DFT results

| Crystal | Symmetry | Theory | Result |
|---|---|---|---|
| CoPtAl2 | Fm-3m | PBE | unit-cell volume (16 atoms) 213.3 Å³ |
| hexagonal WC | P-6m2 | PET-MAD-S 1.6 (machine-learned potential) | unit-cell volume 21.07 Å³; number of formula units Z 1 |
| KCo2Zn9 | P6/mmm | AM05 | unit-cell volume 196.0 Å³; number of formula units Z 1 |
| YReCo | Imma | r2SCAN | unit-cell volume (12 atoms) 207.4 Å³ |
| Hf2C | P42/mnm | SCAN | unit-cell volume (6 atoms) 95.99 Å³ |
| CsBr2 | C2/m | r2SCAN+SOC | unit-cell volume (12 atoms) 563.3 Å³ |
| GaAl4Sb5 | R3m | r2SCAN+D3(BJ) | unit-cell volume (hexagonal axes) 867.5 Å³; number of atoms in the cell 30 |
| W6CdPbSe6 | P-6 | GFN1-xTB (tight binding) | unit-cell volume 291.9 Å³; number of formula units Z 1 |
| K2N2Cl | C2/m | vdW-DF3-opt2 | unit-cell volume 229.9 Å³; number of atoms in the cell 10 |
| palladium(II) selenide | P63/mmc | PBEsol | unit-cell volume 71.35 Å³; number of atoms in the cell 4 |
| NbRu2Al | P4/mmm | PBE | unit-cell volume 58.99 Å³; number of formula units Z 1 |
| C11H11N3O2 | P-1 | r2SCAN+rVV10 | unit-cell volume (Z = 2) 501.1 Å³; volume per atom 9.280 Å³ |
| InAl2TiO6 | Pnnm | r2SCAN+U | unit-cell volume 522.4 Å³; number of formula units Z 4 |
| MgCdS2 | R3m | HSE06+D3 | unit-cell volume (hexagonal axes) 277.6 Å³; number of formula units Z 3; volume per atom 23.13 Å³ |
| MoSi2-type AlAu2 | I4/mmm | PET-OMAD-S (machine-learned potential) | unit-cell volume 96.57 Å³; number of atoms in the cell 6 |
| LiYNiGe | F-43m | r2SCAN | unit-cell volume (16 atoms) 246.6 Å³ |
| MnIrO3 | R-3 | r2SCAN+U | unit-cell volume (hexagonal axes) 331.8 Å³; number of atoms in the cell 30 |
| Co3Ni4Al4Si14 | R-3m | r2SCAN | unit-cell volume (hexagonal axes) 1059 Å³; number of formula units Z 3 |
| Al3BNP3 | Cm | PBEsol | unit-cell volume 247.8 Å³; number of atoms in the cell 16 |
| BaSr3SbBr5 | Imm2 | PET-OMat-S+D3(BJ) (machine-learned potential) | unit-cell volume 735.9 Å³; number of atoms in the cell 20 |
| Sr3AlO | Pm-3m | SevenNet-l3i5 (machine-learned potential) | unit-cell volume (Z = 1) 140.6 Å³ |
| Cs2LiSbI6 | Fm-3m | r2SCAN | unit-cell volume 1732 Å³; number of formula units Z 4 |
| ZrFe6Al6 | Immm | r2SCAN | unit-cell volume (Z = 2) 356.5 Å³; volume per atom 13.71 Å³ |
| TiTaCr2C2 | P4mm | PBEsol | unit-cell volume 65.85 Å³; number of atoms in the cell 6 |